{"compound": "BiTaF8", "space_group": "P21/m", "method": "r2SCAN+rVV10", "theoretical band gap [eV]": 5.15}
{"compound": "In3Ga2AlP2As4", "space_group": "P1, triclinic", "method": "MACE-MPA-0 (machine-learned potential)", "volume [Å³ per atom]": 25.5}
{"compound": "Cu3POSe3", "space_group": "Cm, monoclinic", "system": "N substitutional on O, defect formation energy minimized over growth conditions", "method": "r2SCAN with HSE06 band edges", "formation energy with Fermi level at valence band top (charge 0) [eV]": 1.39, "formation energy with Fermi level at valence band top (charge -1) [eV]": 1.45}
{"compound": "AgMo6Se8 Chevrel phase", "method": "r2SCAN", "volume [Å³ per atom]": 21.0}
{"compound": "C10H16O", "space_group": "P21", "method": "HSE06", "theoretical band gap [eV]": 5.42}
{"compound": "Zr3Ni2RhGa3", "space_group": "P-62m", "method": "r2SCAN", "absorption of a small sphere in water (400 to 700 nm) [μm²/μm³]": 10, "absorption of a small sphere in water (700 to 1350 nm) [μm²/μm³]": 4.1}
{"compound": "Mg3Pt2Au", "space_group": "P4/mmm, tetragonal", "system": "+1.5% (110) biaxial strain, out-of-plane dimension fixed", "method": "HSE06", "lowest optical phonon at the zone centre (negative if imaginary) [cm⁻¹]": 52.89}
{"compound": "AuInTeSe", "space_group": "P4mm, tetragonal", "method": "PBEsol+D3", "density of states within about 0.2 eV of the Fermi level [states/eV per atom]": 0.419}
{"compound": "NaLaAl4Si4", "space_group": "C2/m", "method": "r2SCAN", "theoretical band gap [eV]": 0.00}
{"compound": "Ti3Ni2Rh", "space_group": "P2/m, monoclinic", "method": "r2SCAN", "states at the Fermi level [per eV per atom]": 0.85}
{"compound": "MnCoNiGe", "space_group": "F-43m", "method": "r2SCAN", "log moment slope with log volume": 0.33, "hydrostatic bulk modulus [GPa]": 176}
{"compound": "AlPoI", "space_group": "P21/c, monoclinic", "method": "r2SCAN+rVV10", "field gradient Vzz (I) [×10²¹ V/m²]": 45.5, "field gradient's asymmetry (I)": 0.07, "quadrupole coupling size (I) [MHz]": 758, "highest NQR line (I) [MHz]": 227}
{"compound": "HgC12N6H8Br2", "space_group": "P-1, triclinic", "method": "r2SCAN+rVV10", "elastic constant (C44) [GPa]": 7.7, "elastic constant (C55) [GPa]": 9.7, "elastic constant (C66) [GPa]": 5.6, "elastic constant (C14) [GPa]": 0.2, "elastic constant (C15) [GPa]": -10.8, "elastic constant (C16) [GPa]": 4.2}
{"compound": "HfPbSe3Te", "space_group": "P3m1, trigonal", "system": "+1.6% isotropic strain within the (0001) plane", "method": "HSE06+D3(BJ)", "density of states within about 0.2 eV of the Fermi level [states/eV per atom]": 0.091, "energy relative to the unstrained cell [meV/atom]": 4.657, "mean in-plane stress, positive in tension [GPa]": 1.681}
{"compound": "RhIrZn2", "space_group": "Cm", "method": "r2SCAN", "states at the Fermi level [per eV per atom]": 0.30}
{"compound": "Gd6BiO12(21-34) slab", "space_group": "R-3, rhombohedral", "system": "outermost layer GdO3, subsurface Gd4BiO6", "method": "r2SCAN", "work function [eV]": 5.13}
{"compound": "Ba3BPS7", "space_group": "Pnma, orthorhombic", "method": "r2SCAN+rVV10", "electron density of states mass [m_e]": 1.6, "effective density of conduction states at 300 K [per cm³]": 4.9e+19, "distance to the next conduction band [eV]": 0.00, "hole mass [m_e]": 1.3, "hole density of states mass [m_e]": 3.4, "effective density of valence states at 300 K [per cm³]": 1.5e+20}
{"compound": "Rb2U3RuO12", "space_group": "R-3m, rhombohedral", "method": "r2SCAN shifted to the HSE06 gap", "refractive index at 589 nm (across c)": 2.26, "refractive index at 589 nm (along c)": 2.43}
{"compound": "Pt3Ag5", "space_group": "R-3m, rhombohedral", "method": "LAK", "remark": "doubtful", "density of states within about 0.2 eV of the Fermi level [states/eV per atom]": 0.336}
{"compound": "La3Au3Sb4", "space_group": "I-43d, cubic", "system": "neutral vacant La site, La-rich growth conditions", "method": "r2SCAN+rVV10", "unrelaxed formation energy [eV]": 5.93}
{"compound": "RbAlC2O6", "space_group": "R-3, rhombohedral", "system": "using the KAlC2O6 cell parameters", "method": "HSE06+BSE", "binding energy of the lowest direct exciton [eV]": 2.809, "energy of the lowest bright exciton [eV]": 5.919, "refractive index at 589 nm with excitons": 1.693}
{"compound": "niter (KNO3)", "method": "r2SCAN", "quadrupole coupling size (N) [MHz]": 0.0082, "highest NQR line (N) [MHz]": 0.0081}
{"compound": "Cs2AgCuBr4", "space_group": "Fddd", "method": "r2SCAN+rVV10", "electron density of states mass [m_e]": 0.36, "effective density of conduction states at 300 K [per cm³]": 5.3e+18, "distance to the next conduction band [eV]": 0.84, "hole mass [m_e]": 19, "hole density of states mass [m_e]": 16, "effective density of valence states at 300 K [per cm³]": 1.6e+21}
{"compound": "Fm-3m CaS(100) on Cmcm InPO4(010)", "method": "r2SCAN+rVV10 with HSE06 band edges", "valence offset (film less substrate) [eV]": 2.63, "conduction offset (film less substrate) [eV]": 1.50}
{"compound": "H8N2ClF", "space_group": "F-43m, cubic", "method": "r2SCAN", "theoretical smallest direct gap [eV]": 6.154}
{"compound": "Mg3Bi2(0001) slab", "space_group": "R-3c, rhombohedral", "system": "11.5 Å thick", "method": "LAK", "surface ionization energy [eV]": 5.08}
{"compound": "La2ZrCo9", "space_group": "R-3m, rhombohedral", "method": "r2SCAN", "volume [Å³ per atom]": 14.9}
{"compound": "Sr3Pt3Zn8", "space_group": "Immm", "method": "r2SCAN", "interband ε2 (3 eV)": 7.9, "interband ε2 (5 eV)": 4.4}
{"compound": "Mg3Cd3Se2Te4", "space_group": "P3m1, trigonal", "system": "-1% isotropic strain within the (0001) plane", "method": "LDA", "remark": "doubtful: the cell may not be fully relaxed", "theoretical band gap [eV]": 0.75}
{"compound": "tetragonal InPS4(100)/TiO2(100) [P42/mnm] heterojunction", "method": "r2SCAN+rVV10 with HSE06 band edges", "valence offset (film less substrate) [eV]": 0.98, "conduction offset (film less substrate) [eV]": 1.08}
{"compound": "ordered Si3.5Ge0.5C3", "space_group": "R3m, rhombohedral", "system": "P = 2 GPa", "method": "LDA", "remark": "doubtful: the average over energy may be far from the value at the Fermi level itself, and can even change the other way", "density of states within about 0.4 eV of the Fermi level [states/eV per atom]": 0.122}
{"compound": "BaCa2Au3", "space_group": "Cmmm, orthorhombic", "method": "r2SCAN", "remark": "metallic, and in good metals electrons carry most of the heat", "bulk over shear modulus": 2.49, "longitudinal sound speed [km/s]": 2.89, "transverse sound speed [km/s]": 1.48, "mean sound speed [km/s]": 1.66, "Debye temperature [K]": 166, "minimum lattice thermal conductivity [W/(m K)]": 0.37}